r2SCAN+rVV10 predicts that hexagonal ordered W₀.₂₅Mo₀.₇₅S₂ (P6₃/mmc) (temperature: 300) has a share of the heat-carrying phonons' scattering that is by four-phonon collisions at 300 K by the Boltzmann equation in r2SCAN of 1.4 % and a free path beyond which half of the heat is carried at 300 K by the Boltzmann equation in r2SCAN of 202.8 nm.